First-principles data

tetragonal V$_8$Zn (I4/mmm) by vdW-DF-cx => near-Fermi-level density of states (DOS, window half-width ≈ 0.2 eV) 1.200 states/eV per atom
orthorhombic Fr$_2$BeTe$_2$ (Ibam) by r2SCAN+rVV10 => a-axis electron effective mass 0.21 m0, electron effective mass along [010] 0.22 m0, electron m* (∥ c) 0.27 m0
tetragonal V$_2$PtGa (P4/mmm) by DFT (r2SCAN) => product of resistivity and electron mean free path in the ab plane 6.305 10⁻¹⁶ Ω m², ρ$_{0λ}$ along c 10.91 10⁻¹⁶ Ω m²
monoclinic PdAuF$_5$ (C2/c) by DFT (r2SCAN) => pressure coefficient of the band gap dE_g/dP -40.2 meV/GPa, calculated change in band gap per unit volumetric strain 1.14 eV, calculated slope of the minimum direct gap vs. ln(V/V$_0$) 0.95 eV, fractional change in magnetic moment per fractional change in volume 0.27, K 28.5 GPa
orthorhombic GdOs$_2$B$_2$ (Fddd) by DFT (PBEsol) => electron-phonon mass enhancement parameter λ of minority-spin carriers 0.37, spin-resolved λ$_{tr}$ for the minority channel 0.38
Sc6SeS5 (C2/m) by BEEF-vdW => near-Fermi-level density of states (DOS, window half-width ≈ 0.4 eV) 0.547 states/eV per atom
hexagonal SmCuSn (P6$_3$/mmc) by DFT (r2SCAN) => theoretical density 8.06 g/cc, energy relative to competing phases 38 meV atom⁻¹, density of states at the Fermi energy 0.26 per eV per atom
PdSiSeS2 (C2/m), at 600 K by r2SCAN+rVV10 => κ$_L$ 5.9 W/mK, κ$_L$ (isotopically pure) 6.0 W/mK, polycrystalline lattice thermal conductivity (100 nm grain size) 4.4 W/mK, thermal diffusivity α (lattice only) 3.2 mm²/s, ρc_v 1.83 MJ/(m³ K), heat-capacity-weighted phonon–phonon linewidth in per cent of frequency 1.8